First-principles data

DFT (r2SCAN) predicts that BaSrCa2Ni (P4/mmm) has a unit cell volume (Z = 1) of 199.3 Å³.

MACE-MPA-0 (machine-learned potential) predicts that In5GaP4Sb2 (C222) has a unit cell volume (24 atoms) of 684.4 Å³ and a volume per atom of 28.52 Å³.

sX-LDA gives K4Na2AsBi (P-6m2) a unit cell volume of 271.4 Å³ and a number of formula units Z of 1.

DFT-PBEsol predicts that Sn2PbSi (P-6m2) has a unit cell volume (8 atoms) of 256.1 Å³ and a volume per atom of 32.02 Å³.

hybrid DFT (HSE06) gives Zn2SnS4 (I-42m) a unit cell volume (Z = 2) of 321.9 Å³ and a volume per atom of 22.99 Å³.

vdW-DF2 gives alpha-germanium a unit cell volume (8 atoms) of 216.4 Å³ and a volume per atom of 27.05 Å³.

DFT (r2SCAN) predicts that PaV44 (I4/mmm) has a unit cell volume of 1210 Å³ and a number of atoms in the cell of 90.

r²SCAN+U predicts that Na3FeO4 (sodium ferrate(V)) (I-42m) has a unit cell volume of 218.9 Å³ and a number of atoms in the cell of 16.

DFT (r2SCAN) gives Mn5B3 (I4/mcm) a unit cell volume of 291.7 Å³ and a number of atoms in the cell of 32.

DFT-PBE predicts that BaTi2HfO6 (P4/mmm) has a unit cell volume of 120.8 Å³ and a number of atoms in the cell of 10.

DFT (r2SCAN) gives Li11N4 (P-6m2) a unit cell volume of 175.2 Å³ and a number of formula units Z of 1.

r²SCAN+rVV10 predicts that HfTaSe4 (P21/m) has a unit cell volume of 281.8 Å³ and a number of atoms in the cell of 12.

BLYP predicts that Cr5Ge3 (I4/mcm) has a unit cell volume (Z = 4) of 443.2 Å³.

r²SCAN+rVV10 predicts that Y2RuTe2 (P-3m1) has a unit cell volume of 139.9 Å³, a number of atoms in the cell of 5 and a volume per atom of 27.98 Å³.

DFT (r2SCAN) predicts that TaSiP (P4/nmm) has a unit cell volume (Z = 2) of 90.57 Å³.

HSE06+D3(BJ) predicts that In3GaTeSeS2 (Cm) has a unit cell volume of 437.7 Å³ and a number of atoms in the cell of 16.

DFT-PBEsol predicts that Ta13W6Tl (P4/nmm) has a unit cell volume of 696.4 Å³ and a number of atoms in the cell of 40.

DFT-PBEsol predicts that K3HF2 (P-3m1) has a unit cell volume of 117.4 Å³, a number of formula units Z of 1 and a volume per atom of 19.57 Å³.

DFT-PBEsol predicts that HfCr (P-6m2) has a unit cell volume of 34.33 Å³, a number of formula units Z of 1 and a volume per atom of 17.17 Å³.

DFT (r2SCAN) gives CsPd15BS2 (P1) a unit cell volume of 341.2 Å³, a number of atoms in the cell of 19 and a volume per atom of 17.96 Å³.

DFT (r2SCAN) gives CaRh5As2 (Immm) a unit cell volume of 261.3 Å³ and a number of atoms in the cell of 16.

r²SCAN+rVV10 gives Ti2CF2 (R-3m) a unit cell volume (hexagonal axes) of 165.8 Å³ and a number of atoms in the cell of 15.

DFT (r2SCAN) gives Ba2BiH (R-3m) a unit cell volume (hexagonal axes) of 422.2 Å³ and a number of atoms in the cell of 12.

SCAN+rVV10 gives Zr2N2O (I4/mmm) a unit cell volume (10 atoms) of 177.0 Å³ and a volume per atom of 17.70 Å³.